DFT results

WNbSe<sub>4</sub> [Cm, monoclinic]
functional: GFN1-xTB (tight binding)
volume of the conventional unit cell (12 atoms): 217.5 Å³
volume per atom: 18.13 Å³

IrTa3O9 [P63]
functional: r²SCANh
cell volume V: 298.2 Å³
number of atoms in the cell: 26